Computed values

At the PET-OMAD-S+D3(BJ) (machine-learned potential) level, Ga8Te5Se3 (space group Pm, no. 6) shows a volume of the conventional unit cell (16 atoms) of 418.2 Å³.
According to PET-OMAD-S (machine-learned potential), Hf3ZrN4 (space group Pm-3m, no. 221) has a volume of the conventional unit cell (8 atoms) of 91.73 Å³.
According to GGA-PBEsol, Al2Te3Se2 (space group Cm) has a volume of the conventional unit cell (14 atoms) of 388.7 Å³ and a volume per atom of 27.76 Å³.
According to r2SCAN+rVV10, Pr5As2O10Cl (space group C2/m, no. 12) has a volume of the conventional unit cell (36 atoms) of 582.8 Å³.
At the r2SCAN+D3(BJ) level, epsilon-InSe (space group P-6m2) shows a volume of the conventional unit cell of 236.5 Å³ and a number of formula units Z of 4.
According to r²SCAN, ZnNbF6 (space group P42nm, no. 102) has a volume of the conventional unit cell of 221.8 Å³, a number of formula units Z of 2 and a volume per atom of 13.86 Å³.
At the GGA-PBE level, In2Al2As3P (space group P1, no. 1) shows a volume of the conventional unit cell of 409.2 Å³ and a number of formula units Z of 2.
At the r2SCAN+rVV10 level, Ag2ZnIn2S5 (space group C2221, no. 20) shows a volume of the conventional unit cell of 926.4 Å³ and a number of formula units Z of 4.